tetragonal Zn2Ir2CoFeNb2 [P-4m2, no. 115] by DFT-r2SCAN => density of states at the Fermi energy 0.51 per eV per atom